DFT results

Y4SnTeSe2 [P2/m] | r²SCAN+rVV10 | mean Bader charge (Y) 1.69 e | mean Bader charge (Sn) -2.00 e | mean Bader charge (Te) -1.50 e | mean Bader charge (Se) -1.62 e
CoRh6Pt [C2/m] | r²SCAN + SOC | magnetic anisotropy constant 0.46 MJ/m³ | magnetic anisotropy energy 0.31 meV per magnetic atom